DFT results

Formula & Space group & System & Method & Remark & Result \\
\hline
monoclinic Ba(BF4)2 & C2/m, No. 12 & - & r2SCAN meta-GGA & - & upper limit of the phonon spectrum 1217 1/cm; highest LO phonon frequency at Γ 1214 1/cm; mean phonon frequency 427 1/cm; Θ_D from the first moment of the phonon DOS 820 K; width of the largest phonon bandgap 235 1/cm; zero-point energy 79.5 meV atom⁻¹ \\
CuGa2(SeO3)4 & P21/c & - & r2SCAN+U+rVV10 & the magnetic order is undecided & net magnetization 0.00 μ_B/atom \\
orthorhombic CuAl2 & Pnma, No. 62 & - & r2SCAN meta-GGA & - & g(E_F) 0.27 per eV per atom \\
amorphous Al$_2$O$_3$-SiO$_2$-P$_2$O$_5$-Li$_2$O (molar ratio 36.4:45:11.6:7) & - & - & r2SCAN+rVV10 & a learned potential made the glass & glass-limit thermal conductivity at 300 K from Cahill's formula 1.2 W/m·K; glass-limit thermal conductivity from Cahill's formula for T ≫ Θ_D 1.4 W/m·K; longitudinal speed of sound 6.14 km s⁻¹; transverse speed of sound 3.57 km s⁻¹ \\
orthorhombic ScHf2N2 & Immm, No. 71 & - & r2SCAN meta-GGA & - & crystallographic density D_x 10.17 g/cm^3; energy relative to competing phases 128 meV atom⁻¹; E_coh per atom 6.86 eV/atom; electronic DOS g(E_F) 0.46 per eV per atom \\
tetragonal Ag2AlBS4 & I-4, No. 82 & Ni on the Al site (NiAl), in the growth that favours it most & r2SCAN with HSE06 band edges & - & formation energy in the -3 charge state with the Fermi level at the valence band maximum 7.95 eV \\
monoclinic CaPd2F8 & C2/m, No. 12 & - & r2SCAN meta-GGA & - & n(Pd 4d) per atom summed over filled states 7.9; barycentre of the filled part of the Pd 4d band referenced to the valence band edge E_v -2.44 eV; n(F 2p) per atom summed over filled states 5.6; barycentre of the filled part of the F 2p band referenced to the valence band edge E_v -3.02 eV \\
orthorhombic In3P2As & Pmm2, No. 25 & - & GFN1-xTB (tight binding) & - & lowest q = 0 optical phonon frequency ν_opt (minus sign if imaginary) 33.64 1/cm \\